First-principles data

formula; method; remark; E_v(ZnGeAs2) - E_v(CuBr) [eV]; E_c(ZnGeAs2) - E_c(CuBr) [eV]
zinc germanium arsenide (110)/copper(I) bromide (110); r2SCAN+rVV10; not checked against measurements; -0.15; -0.42